formula & space group & theory & result \\
\hline
orthorhombic Ca2SnBi5 & Cmmm & r²SCAN+rVV10 & mean atoms-in-molecules (AIM) charge on Ca 1.37 e; mean atoms-in-molecules (AIM) charge on Sn -0.31 e; mean atoms-in-molecules (AIM) charge on Bi -0.48 e \\
tetragonal FeRh4In3 & P4/mmm & DFT-r2SCAN & mean atoms-in-molecules (AIM) charge on Fe 0.73 e; mean atoms-in-molecules (AIM) charge on Rh -0.68 e; mean atoms-in-molecules (AIM) charge on In 0.67 e \\